1. HfP2O6F2 in P-3m1: DFT-PBEsol (remark: doubtful) mean electron mass 0.93 m_e
2. orthorhombic Fe1 Mn1 Zr1 in Imma, #74: DFT-r2SCAN nearest neighbours (Fe–Fe) 2.49 Å, nearest neighbours (Mn–Fe) 2.53 Å, nearest neighbours (Zr–Fe) 2.94 Å
3. monoclinic Cr1 O2 Si1 in P2/c, #13: r2SCAN+U plasma frequency 4.73 eV, rms Fermi velocity 7.68 ×10⁵ m/s, resistivity times mean free path 18.0 ×10⁻¹⁶ Ω m², lowest plasma frequency 1.05 eV, highest plasma frequency 6.07 eV, resistivity times mean free path along best axis 11.2 ×10⁻¹⁶ Ω m²
4. orthorhombic Al1 O3 V1 in Pnma, #62: r2SCAN+U bulk modulus 241 GPa
5. trigonal Se1 Te1 Zn2 in P3m1, #156, N replacing Se (N_Se): DFT-HSE06 transition level above valence band (0/-1) 0.08 eV, transition level below conduction band (0/-1) 1.42 eV
6. rhombohedral Hf1 In1 S2 in R-3m, #166: DFT-r2SCAN energy of formation -1.32 eV/atom
7. trigonal Cr1 S4 Se2 V2 in P3m1, #156, +2.25% biaxial strain parallel to (0001): r2SCAN-L density of states within about 0.2 eV of the Fermi level 0.317 states/eV per atom, spin polarisation near the Fermi level -54.77 %, largest spin moment on one atom 0.931 μB
8. orthorhombic Ca1 In4 Rh1 in Pmma, #51: r2SCAN with the coupling to phonons Sommerfeld coefficient γ in r2SCAN, with any correction for spin-orbit coupling 3.35 mJ/(mol K²)
9. orthorhombic Fe2 Ga4 Ge1 Zn1 in Pnnm, #58: DFT-r2SCAN energy of formation -0.03 eV/atom
10. tetragonal Co1 Ru1 Sc6 in I4/mmm, #139, (100) slab, film thickness 11.1 Å: DFT-r2SCAN net moment 0.28 μB/atom
11. cubic Al1 La7 in Fm-3m, #225: SevenNet-0 (machine-learned potential) volume 33.8 Å³/atom
12. monoclinic silver indium tungstate in P2/c, #13, Ag on the In site (Ag_In): r2SCAN with HSE06 band edges (remark: further charges may be stable) zero phonon line (electron capture at charge -1) 2.27 eV, relaxation energy (electron capture at charge -1) 0.56 eV, mean phonon energy (electron capture at charge -1) 65 meV, lower bound on the Huang Rhys factor (electron capture at charge -1) 8.6, classical barrier to nonradiative capture (electron capture at charge -1) 1.30 eV, emission peak if radiative (electron capture at charge -1) 1.71 eV